{"compound": "Zn3Zr2Ti", "space_group": "P4/mmm", "method": "PET-OMat-S (machine-learned potential)", "unit cell volume (6 atoms) [Å³]": 105.6}
{"compound": "Al3PAs2", "space_group": "Imm2", "method": "PBE", "unit cell volume (12 atoms) [Å³]": 271.2}
{"compound": "Ge2SeS3", "space_group": "C2", "method": "PET-OMat-S (machine-learned potential)", "unit cell volume [Å³]": 320.6, "number of formula units Z": 2}
{"compound": "Au2LiF4", "space_group": "Fd-3m", "method": "PBEsol", "unit cell volume [Å³]": 785.1, "number of formula units Z": 8, "volume per atom [Å³]": 14.02}
{"compound": "Ni2SSe", "space_group": "P-6m2", "method": "PBE", "unit cell volume [Å³]": 57.88, "number of atoms in the cell": 4, "volume per atom [Å³]": 14.47}
{"compound": "Fe2MnGa", "space_group": "P4/mmm", "method": "r2SCAN", "unit cell volume [Å³]": 50.44, "number of atoms in the cell": 4}
{"compound": "Al3RhCo2", "space_group": "P-3m1", "method": "PBE", "unit cell volume (Z = 1) [Å³]": 74.34, "volume per atom [Å³]": 12.39}
{"compound": "PdCsI3", "space_group": "C2/m", "method": "HSE06", "unit cell volume [Å³]": 948.3, "number of atoms in the cell": 20}
{"compound": "ThGeTe", "space_group": "I4/mmm", "method": "r2SCAN", "unit cell volume [Å³]": 329.4, "number of atoms in the cell": 12, "volume per atom [Å³]": 27.45}
{"compound": "Li2NiAlO4", "space_group": "Imma", "method": "r2SCAN", "unit cell volume (32 atoms) [Å³]": 255.0}
{"compound": "SnCa3O", "space_group": "P63/mmc", "method": "HSE06", "unit cell volume [Å³]": 233.1, "number of atoms in the cell": 10, "volume per atom [Å³]": 23.31}
{"compound": "IrCu", "space_group": "I41/amd", "method": "r2SCAN-L", "unit cell volume [Å³]": 106.4, "number of formula units Z": 4, "volume per atom [Å³]": 13.30}
{"compound": "Ac2Ba2O4IBr", "space_group": "Amm2", "method": "r2SCAN", "unit cell volume [Å³]": 530.8, "number of atoms in the cell": 20}
{"compound": "IrNi7Co4", "space_group": "P-1", "method": "r2SCAN", "unit cell volume (Z = 1) [Å³]": 131.8}
{"compound": "TiTeS", "space_group": "P3m1", "method": "r2SCAN+D4", "unit cell volume (Z = 1) [Å³]": 71.16}
{"compound": "Ba2P", "space_group": "Fm-3m", "method": "LDA", "unit cell volume [Å³]": 420.0, "number of atoms in the cell": 12}